First-principles data

PBE run on ScAsO4 [I41/a] finished: calculated density = 4.78 g/cm3, decomposition energy ΔEd (compound minus competing phases) = 25 meV atom⁻¹, crystal binding energy relative to isolated atoms = 5.46 eV per atom